DFT results

crystal; symmetry; theory; result
TcWCl7; C2/m; r2SCAN+U; "volume of the unit cell (36 atoms) 942.5 Å³; volume per atom 26.18 Å³"
CaGeN; P4/nmm; optB88-vdW; "unit cell volume 98.86 Å³; number of atoms in the cell 6"
PdCaSr3; Cm; r2SCAN; cell volume V (Z = 4) 816.2 Å³
MnCaF6; R-3; HISS; cell volume (hexagonal axes, 24 atoms) 379.3 Å³
KRbMg2Bi2; P4mm; PBEsol; "conventional cell volume 204.9 Å³; number of formula units Z 1"
KBrI2; P63/mmc; r2SCAN+D3(BJ); cell volume (8 atoms) 444.4 Å³
AlTiC2; P4/mmm; r2SCAN; "unit cell volume 39.87 Å³; number of formula units Z 1"
Ga2SnVO4; P3; r2SCAN+U+rVV10; "volume of the unit cell 927.4 Å³; number of formula units Z 9"
Al3RhPtRu; Amm2; PET-MAD-S 1.6 (machine-learned potential); cell volume V (12 atoms) 169.5 Å³
stannite-type copper magnesium tin selenide; -; r2SCAN; "volume of the unit cell 384.2 Å³; number of formula units Z 2"
Ni4Zr3Y2; P21/c; r2SCAN; "volume of the unit cell 342.0 Å³; number of atoms in the cell 18"
FeNi2Co; P4/mmm; PET-OMat-S (machine-learned potential); "volume of the conventional unit cell 44.00 Å³; number of atoms in the cell 4"
Ga2Sr3O6; I4/mmm; PET-MAD-S 1.6+D3(BJ) (machine-learned potential); unit cell volume (Z = 2) 296.2 Å³
TaPbO4; C2; r2SCAN+rVV10; "volume of the conventional unit cell 330.5 Å³; number of atoms in the cell 24"
TaBiPb2O6; Fm-3m; PET-MAD-S 1.6 (machine-learned potential); "cell volume 615.1 Å³; number of atoms in the cell 40; volume per atom 15.38 Å³"
RbPbTiTaS6; P21/m; r2SCAN; "volume of the unit cell 471.4 Å³; number of atoms in the cell 20"
GaNi2Pt; P4/mmm; HSEsol; "unit cell volume 49.14 Å³; number of atoms in the cell 4"
TaAu; P4/mmm; SevenNet-l3i5 (machine-learned potential); volume of the unit cell (Z = 1) 35.58 Å³
B5P3NSb; R3m; r2SCAN; "unit-cell volume (hexagonal axes) 355.2 Å³; number of formula units Z 3; volume per atom 11.84 Å³"
NbCaP2; R-3m; r2SCAN; "conventional cell volume (hexagonal axes) 232.4 Å³; number of atoms in the cell 12; volume per atom 19.36 Å³"
MnPtP; P-62m; PBE; "volume of the unit cell 128.9 Å³; number of formula units Z 3"
La4InSbS9; P41212; RPBE; "cell volume 3208 Å³; number of atoms in the cell 120"
Mo3WS6Te2; Pm; SevenNet-l3i5+D3(BJ) (machine-learned potential); "unit cell volume 227.9 Å³; number of formula units Z 1"
Cs2KScAt6; Fm-3m; r2SCAN+rVV10; unit-cell volume (Z = 4) 1990 Å³
dihafnium silicide; I4/mcm; HSE06; unit-cell volume (Z = 4) 224.3 Å³
NiMnTiO4; P4322; r2SCAN+U; conventional cell volume (Z = 4) 309.7 Å³
Zn3CuCa2; R-3m; PBEsol; "cell volume V (hexagonal axes, Z = 3) 332.0 Å³; volume per atom 18.44 Å³"
GeBiSb3S7; P3m1; rVV10; cell volume V (Z = 1) 297.7 Å³
AgMg3; P63cm; r2SCAN; "unit cell volume 495.1 Å³; number of atoms in the cell 24"
GaAlPSe; R-3m; optB86b-vdW; "unit cell volume (hexagonal axes) 547.2 Å³; number of formula units Z 6; volume per atom 22.80 Å³"
AgCaSe2; P4/mmm; PBEsol; volume of the conventional unit cell (4 atoms) 90.63 Å³
SnHf2GeO8; Cmmm; rSCAN; "unit-cell volume 276.8 Å³; number of atoms in the cell 24"